First-principles data

Within r2SCAN+rVV10, monoclinic Cd₂MnICl₅ in No. 8 is found to have a unit cell volume (18 atoms) of 476.7 Å³.
Within PET-MAD-S 1.6 (machine-learned potential), monoclinic Rb₂ThSnS₄ in No. 10 is found to have a unit cell volume (Z = 1) of 237.4 Å³.
tetragonal SrZrAu₂ in No. 123 was studied in AM05, where its unit cell volume equals 91.50 Å³ and its number of atoms in the cell equals 4.
Within LAK, cubic cadmium monoxide in No. 216 is found to have a unit cell volume of 137.6 Å³, a number of atoms in the cell of 8 and a volume per atom of 17.20 Å³.
Within r2SCAN+rVV10, rhombohedral PbSnTeSe in No. 160 is found to have a unit cell volume (hexagonal axes) of 365.2 Å³ and a number of atoms in the cell of 12.
trigonal Sn₃PtS₄Se₄ in No. 156 was studied in HSE06+D3(BJ), where its unit cell volume (Z = 1) equals 262.8 Å³.
Within DFT (PBEsol), hexagonal NbInS₂ in No. 187 is found to have a unit cell volume of 80.46 Å³, a number of formula units Z of 1 and a volume per atom of 20.11 Å³.
Within TM, hexagonal Zr₃Ir₂AgAl₃ in No. 189 is found to have a unit cell volume of 157.3 Å³, a number of formula units Z of 1 and a volume per atom of 17.48 Å³.
Within r2SCAN meta-GGA, MgTi2O5 in C2/c is found to have a unit cell volume of 335.7 Å³, a number of formula units Z of 4 and a volume per atom of 10.49 Å³.
Within HSE06 hybrid DFT, tetragonal Ca₂TaPt₄Si₃ in No. 115 is found to have a unit cell volume (Z = 1) of 178.6 Å³.
Within r2SCAN+D3(BJ), monoclinic Zr₃PtS₂Se₆ in No. 10 is found to have a unit cell volume (12 atoms) of 286.1 Å³.
monoclinic LaYTa₂O₈ in No. 3 was studied in DFT (PBE), where its unit cell volume (12 atoms) equals 160.3 Å³.
TaNbW2 in Imm2 was studied in MACE-MPA-0 (machine-learned potential), where its unit cell volume (8 atoms) equals 136.3 Å³.
orthorhombic Ca₂PtO₄ in No. 65 was studied in HSE06 hybrid DFT, where its unit cell volume (14 atoms) equals 202.3 Å³ and its volume per atom equals 14.45 Å³.
Within r2SCAN+rVV10, rhombohedral KDyTe₂ in No. 166 is found to have a unit cell volume (hexagonal axes) of 416.9 Å³ and a number of atoms in the cell of 12.
Within HSE06 hybrid DFT, tetragonal AgCuCdSnSe₄ in No. 82 is found to have a unit cell volume of 424.4 Å³, a number of atoms in the cell of 16 and a volume per atom of 26.53 Å³.
Within vdW-DF2, MnP-type PdGe in Pnma is found to have a unit cell volume (Z = 4) of 150.6 Å³ and a volume per atom of 18.83 Å³.
Within r2SCAN meta-GGA, tetragonal Cu₄SiP₈ in No. 88 is found to have a unit cell volume of 846.0 Å³ and a number of formula units Z of 4.
tetragonal W₃B₂ in No. 127 was studied in MS1, where its unit cell volume equals 114.0 Å³ and its number of atoms in the cell equals 10.
Within DFT (PBEsol), tetragonal NbNiAl₂ in No. 119 is found to have a unit cell volume (8 atoms) of 115.3 Å³.
orthorhombic Freon 12 in No. 43 was studied in r2SCAN+rVV10, where its unit cell volume (Z = 8) equals 751.2 Å³.
Within DFT-LDA, MgHfO3 in R3c is found to have a unit cell volume (hexagonal axes) of 329.7 Å³, a number of atoms in the cell of 30 and a volume per atom of 10.99 Å³.
trigonal Hf₂TiO₆ in No. 164 was studied in MACE-MPA-0 (machine-learned potential), where its unit cell volume equals 93.47 Å³ and its number of atoms in the cell equals 9.
Ru2BC3 in Fmm2 was studied in r2SCAN meta-GGA, where its unit cell volume (Z = 8) equals 431.2 Å³.
Within PET-OMat-S (machine-learned potential), orthorhombic AgNi₂Au₂Sn in No. 44 is found to have a unit cell volume of 203.8 Å³ and a number of formula units Z of 2.
Co16Si15As in Fm-3m was studied in r2SCAN meta-GGA, where its unit cell volume equals 1372 Å³ and its number of atoms in the cell equals 128.
monoclinic Y₂GaAlN₄ in No. 12 was studied in DFT (PBEsol), where its unit cell volume equals 184.7 Å³, its number of formula units Z equals 2 and its volume per atom equals 11.54 Å³.
Within r2SCAN meta-GGA, monoclinic KMg₃Pd(AsO₄)₃ in No. 15 is found to have a unit cell volume of 977.6 Å³ and a number of atoms in the cell of 80.
Within DFT (PBEsol), orthorhombic LaZn₂ in No. 74 is found to have a unit cell volume of 252.3 Å³ and a number of formula units Z of 4.
hexagonal La₆InGa in No. 187 was studied in r2SCAN+rVV10, where its unit cell volume equals 246.2 Å³ and its number of formula units Z equals 1.
Within r2SCAN meta-GGA, orthorhombic ordered Hf₀.₁₂₅Ti₀.₁₂₅Zr₀.₇₅ in No. 65 is found to have a unit cell volume of 355.8 Å³ and a number of atoms in the cell of 16.
Within DFT (PBEsol), V2MnIr2Ru in I4mm is found to have a unit cell volume (Z = 4) of 322.9 Å³ and a volume per atom of 13.45 Å³.